DFT results

## NaPCO (R-3, No. 148)
PBEsol results
lowest optical-branch frequency at the BZ center (negative for an imaginary mode): 54.10 cm^-1
mean electronic dielectric constant ε_∞: 2.913
orientationally averaged refractive index in the long-wavelength limit: 1.707
birefringence (n_e − n_o): -0.001

## SrCuIn6 (P4/mmm, No. 123)
r²SCAN results
interband ε_2 at 0.5 eV: 92
interband ε_2 at 0.75 eV: 46
interband ε_2 at 1 eV: 39
interband ε_2 at 1.25 eV: 32
interband ε_2 at 1.5 eV: 31
interband ε_2 at 2 eV: 24

## Mg8Pt2Ag (C2/m)
r²SCAN results
maximum ρλ over the transport axes: 18.9 ×10⁻¹⁶ Ω m²

## ordered LiVSe1.5S0.5 (P3m1, No. 156)
r²SCAN results
net magnetic moment μ: 0.00 μ_B/atom

## K3NaP2O6F2 (P-3m1)
HSE06 results
calculated minimum vertical gap between the valence and conduction bands: 6.51 eV

## alpha-quartz germanium dioxide (P3_121, No. 152), under biaxial strain of +3% in the (0001) plane, other dimensions fixed
LDA results
lowest optical-branch frequency at the BZ center (negative for an imaginary mode): 111.5 cm^-1

## Ba4S3 (R-3m, No. 166)
r2SCAN+rVV10 results
remark: metallic, and in good metals electrons carry most of the heat
ratio of bulk to shear moduli (K/G): 2.85
speed of sound (longitudinal): 3.31 km/s
shear wave velocity: 1.62 km/s
average elastic wave velocity v_m: 1.82 km/s
θ_D: 161 K
minimal lattice thermal conductivity (k_min): 0.32 W/m-K

## ordered W0.625Mo0.375 (Pm, No. 6)
PBEsol+SOC results
average DOS within approximately ±0.2 eV of the Fermi level: 0.456 states/eV per atom

## ZnInAlTe2Se2 (P1, No. 1), calculated at 300 K
r2SCAN+rVV10 results
50% thermal conductivity accumulation frequency: 33 cm^-1
90% thermal conductivity accumulation frequency: 66 cm^-1

## AcHS (P63/mmc), at 600 K
r²SCAN results
median heat-carrier MFP: 15 nm
median group velocity v_g of the heat carriers: 2.2 km/s
τ_median of heat-conducting phonons: 6.9 ps

## ordered CaIn0.5Al0.5 (Amm2, No. 38)
r²SCAN results
C_abs/V of a small sphere in water (400–700 nm): 28 μm²/μm³
C_abs/V of a small sphere in water (700–1350 nm): 4.0 μm²/μm³

## (AsCl4)(AsF6) (P4/n, No. 85)
r2SCAN+rVV10 results
F 2p electron count per atom (filled states): 5.6
occupied F 2p band center relative to the valence band maximum: -1.87 eV

## ordered Cd0.75Zn0.25Pt (I4/mmm, No. 139)
PET-OMAD-S (machine-learned potential) results
remark: without LO-TO splitting
top zone-centre optical mode: 193 cm^-1

## KBr2Cl6 (C2/c, No. 15)
r2SCAN+rVV10 results
maximum ρλ over the transport axes: 132 ×10⁻¹⁶ Ω m²
transport spin polarization P_t: -99 %

## I-42d ZnGeAs2(101) on I-42d CuInSe2(101), fit 2
r2SCAN+rVV10 results
work of separation: 0.72 J/m2
shortest interatomic distance across the interface: 2.48 angstrom
interface dipole: -0.09 eV

## GeSe monolayer in contact with Cu(110)
r2SCAN+rVV10 results
remark: the sheet didn't stay whole
ideal work of separation (unrelaxed): 1.901 J/m2
interfacial spacing: 2.013 angstrom
WF of the contact: 4.496 eV

## ScRhCu4 (F-43m, No. 216), at the lattice parameters of TiRhCu4
PBEsol results
average DOS within approximately ±0.2 eV of the Fermi level: 0.654 states/eV per atom
unscreened plasma energy averaged over polarisation directions: 3.831 eV
direction-averaged ρλ: 12.56 10⁻¹⁶ Ω m²

## MgSn2O5 (Cc, No. 9)
HSE06 results
calculated electronic band gap: 3.79 eV

## KHg2SnBr8 (P-1, No. 2)
r2SCAN+rVV10 results
energy above the hull (EAH): 87 meV/atom
E_coh per atom: 2.28 eV per atom
calculated density: 5.02 g/cm^3
formation enthalpy with spin-orbit coupling: -0.794 eV per atom

## MgNb4VO12 (P1, No. 1)
r2SCAN+U results
density of states effective mass for electrons: 6.7 m0
CB effective density of states at 300 K: 4.3e+20 per cm³
ΔE to next CB (same spin): 0.01 eV
effective mass (holes): 20 m0
m_h* (DOS): 11 m0
effective density of states in the valence band at 300 K: 9.6e+20 per cm³

## FeRu3O6 (Cmmm)
r2SCAN+U results
maximum ρλ over the transport axes: 31.5 ×10⁻¹⁶ Ω m²
transport spin polarization P_t: -43 %

## ZrNbNO3 (P2_1, No. 4)
ωB97X results
calculated largest energy gap near the Fermi level: 8.674 eV
calculated HOMO-LUMO gap: 8.674 eV

## amorphous Hf0.75Sc0.2Si0.05OxNy (N/(N+O) = 0.5)
r2SCAN+rVV10 results
remark: a learned potential made the glass
average Born effective charge of Hf: 4.82 e
average Born effective charge of N: -3.26 e
average Born effective charge of O: -2.69 e
average Born effective charge of Sc: 3.77 e
average Born effective charge of Si: 3.35 e

## Ca2Rh5B2Bi (P4/mbm, No. 127)
r²SCAN results
bare intraband plasma frequency ħω_p: 2.97 eV
smallest principal Drude plasma energy ħω_p: 2.66 eV
energy of the lowest plasmon mode: 12.33 eV
solar absorptivity of the opaque material: 46 %
T_vis of a 10 nm film: 27 %
hyperbolic bandwidth: 0.00 eV